Calculated properties

CaLu2O4 in Cmcm / DFT (r2SCAN) / strongest infrared line wavenumber 275 1/cm / highest infrared intensity among the vibrational modes 1972 km/mol / infrared intensity sum 5497 km/mol / maximum polar-mode LO frequency ω_LO 628 1/cm
Sc4SbN3 in P6_3/mmc, calculated at 300 K / DFT (r2SCAN) / median speed of the phonons responsible for heat conduction along the hardest heat-flow direction 4.2 km/s / median lifetime of heat-carrying phonons along the direction of lowest thermal conductivity 40 ps